First-principles data

HSE06 predicts that the (010) surface plane of ordered Cd0.5Hg0.5S (space group No. 26) (film thickness 14.3 Å) has an average nearest-neighbor distance of 2.504 angstrom, a slab thickness between the outermost nuclei of 12.40 angstrom and a min. internuclear distance of 2.403 angstrom. PBEsol predicts that Hf3B2N (space group P-3m1) (on the lattice of Hf3C2N) has an average nearest-neighbor distance of 2.269 angstrom and an avg. NN distance at the B site (6 neighbors) of 2.308 angstrom. r2SCAN+rVV10 predicts that HfNbSe2Te2 (space group C2/m) (+1% biaxial strain in the (100) plane, other dimensions held) has an average nearest-neighbor distance of 2.702 angstrom, a minimum first-shell distance around Nb of 2.638 angstrom and a longest center-to-vertex distance in the Nb coordination polyhedron of 2.817 angstrom. r2SCAN gives the (100) surface of Sc2PdZn6 (space group C2/m) (9.0 Å film) an average nearest-neighbor distance of 2.547 angstrom, a slab thickness between the outermost nuclei of 7.274 angstrom and a min. internuclear distance of 2.450 angstrom. HSE06 gives MgGa2O4 (space group No. 63) (fixed MgAl2O4 cell) an average nearest-neighbor distance of 1.912 angstrom and an avg. NN distance at the Ga site (6 neighbors) of 1.940 angstrom. r2SCAN gives Ga2SiS (space group No. 122) (+2% [100] uniaxial strain, lateral dimensions fixed) an average nearest-neighbor distance of 2.405 angstrom, a minimum first-shell distance around S of 2.458 angstrom and a longest center-to-vertex distance in the S coordination polyhedron of 2.468 angstrom. r2SCAN predicts that AsTe2 (space group No. 12) (applied [001]–[010] shear of +3%) has an average nearest-neighbor distance of 2.681 angstrom, a minimum first-shell distance around Te of 2.612 angstrom and a longest center-to-vertex distance in the Te coordination polyhedron of 3.253 angstrom. HSE06 predicts that the (010) surface plane of ordered InP0.5As0.5 (space group No. 26) (film thickness 21.9 Å) has an average nearest-neighbor distance of 2.572 angstrom, a slab thickness between the outermost nuclei of 20.13 angstrom and a min. internuclear distance of 2.546 angstrom. r2SCAN gives RhPt3Zn4 (space group No. 123) (applied [100]–[001] shear of +4.5%) an average nearest-neighbor distance of 2.559 angstrom, a minimum first-shell distance around Zn of 2.551 angstrom and a longest center-to-vertex distance in the Zn coordination polyhedron of 3.087 angstrom. PBEsol gives Fe4ZnGa (space group No. 12) (↑↑↓) an average nearest-neighbor distance of 2.444 angstrom. r2SCAN gives NaAlS2 (space group No. 166) (fixed AgAlS2 cell) an average nearest-neighbor distance of 2.390 angstrom and an avg. NN distance at the Na site (2 neighbors) of 2.404 angstrom. r2SCAN predicts that KCdCO3H (space group No. 187) (fixed KCdCO3F cell) has an average nearest-neighbor distance of 1.763 angstrom and an avg. NN distance at the H site (2 neighbors) of 2.218 angstrom. PBEsol predicts that a film, in (10-10) orientation, of Mg6MnGa2 (slab thickness of about 14 Å, indexed in the ordered cell, Ga atoms nearest the surface replaced with Al) has an average nearest-neighbor distance of 2.855 angstrom, a vertical distance between the top and bottom atoms of 12.01 angstrom and a distance from a substituted site to the nearest host atom in the film of 2.860 angstrom. r2SCAN gives the (11-20) surface plane of ordered In0.5Ga0.5As (space group No. 166) (film thickness 3.9 Å) an average nearest-neighbor distance of 2.472 angstrom, a slab thickness between the outermost nuclei of 2.286 angstrom and a min. internuclear distance of 2.421 angstrom. PBEsol predicts that the (110) surface plane of InSn2Te4 (space group No. 122) (film thickness 3.7 Å) has an average nearest-neighbor distance of 2.808 angstrom, a slab thickness between the outermost nuclei of 3.194 angstrom and a min. internuclear distance of 2.797 angstrom. r2SCAN gives CaReF6 (space group No. 166) (fixed SrReF6 cell) an average nearest-neighbor distance of 2.027 angstrom and an avg. NN distance at the Ca site (6 neighbors) of 2.360 angstrom. r2SCAN predicts that MnB4 (space group No. 71) (applied [001]–[100] shear of +1.5%) has an average nearest-neighbor distance of 1.773 angstrom, a minimum first-shell distance around B of 1.704 angstrom and a longest center-to-vertex distance in the B coordination polyhedron of 2.196 angstrom. r2SCAN gives Ba3CaTa4Ir4 (space group No. 107) (+2.4% [100] uniaxial strain, lateral dimensions fixed) an average nearest-neighbor distance of 2.892 angstrom, a minimum first-shell distance around Ta of 2.574 angstrom and a longest center-to-vertex distance in the Ta coordination polyhedron of 2.598 angstrom. r2SCAN+D3(BJ) gives C18H10Se4 (space group No. 2) (fixed C18H10Te4 cell) an average nearest-neighbor distance of 1.258 angstrom and an average distance from the Se site to its first coordination shell of 1.860 angstrom. r2SCAN gives the (100) surface plane of VRh8 (space group No. 139) (film thickness 8.0 Å) an average nearest-neighbor distance of 2.570 angstrom, a slab thickness between the outermost nuclei of 6.553 angstrom and a min. internuclear distance of 2.522 angstrom. HSE06 gives the (010) surface plane of In2Al3P3As2 (space group No. 8) (film thickness 8.1 Å) an average nearest-neighbor distance of 2.403 angstrom, a slab thickness between the outermost nuclei of 6.871 angstrom and a min. internuclear distance of 2.322 angstrom. r2SCAN gives the (11-20) surface plane of Nb3WC4 (space group No. 166) (film thickness 4.7 Å) an average nearest-neighbor distance of 2.131 angstrom, a slab thickness between the outermost nuclei of 3.186 angstrom and a min. internuclear distance of 2.063 angstrom. r2SCAN predicts that Pb2Ga2O5 (space group No. 71) (fixed Pb2Al2O5 cell) has an average nearest-neighbor distance of 1.914 angstrom and an avg. NN distance at the Ga site (3 neighbors) of 1.760 angstrom. r2SCAN+D3(BJ) gives NbTe2Br2 (space group No. 2) (fixed NbSe2Br2 cell) an average nearest-neighbor distance of 2.693 angstrom and an average distance from the Te site to its first coordination shell of 2.637 angstrom. PBEsol predicts that the (110) surface of SnTe2 (space group Pa-3) (10.6 Å film) has an average nearest-neighbor distance of 2.882 angstrom, a slab thickness between the outermost nuclei of 8.961 angstrom and a min. internuclear distance of 2.744 angstrom. HSE06 gives FePSe (space group No. 14) (+1.5% [001] uniaxial strain, lateral dimensions fixed) an average nearest-neighbor distance of 2.291 angstrom, a minimum first-shell distance around P of 2.291 angstrom and a longest center-to-vertex distance in the P coordination polyhedron of 2.341 angstrom. r2SCAN gives the (10-10) surface plane of FeGa2Al6 (space group No. 189) (film thickness 12.1 Å) an average nearest-neighbor distance of 2.518 angstrom, a slab thickness between the outermost nuclei of 10.54 angstrom and a min. internuclear distance of 2.435 angstrom. PBEsol predicts that TiVO4 (space group No. 26) (+1.5% biaxial strain in (001), no Poisson relaxation) has an average nearest-neighbor distance of 1.832 angstrom, a minimum first-shell distance around V of 1.763 angstrom and a longest center-to-vertex distance in the V coordination polyhedron of 1.963 angstrom. r2SCAN predicts that Na8SF6 (space group No. 148) (fixed Ag8SF6 cell) has an average nearest-neighbor distance of 2.202 angstrom and an average distance from the Na site to its first coordination shell of 2.313 angstrom. r2SCAN predicts that the (100) surface of PdAgO2 (space group C2/m) (17.2 Å film) has an average nearest-neighbor distance of 2.052 angstrom, a slab thickness between the outermost nuclei of 15.96 angstrom and a min. internuclear distance of 1.985 angstrom. HSE06 predicts that BaSrScSbO6 (space group No. 146) (fixed BaSrScBiO6 cell) has an average nearest-neighbor distance of 2.184 angstrom and an avg. NN distance at the Sb site (6 neighbors) of 2.010 angstrom.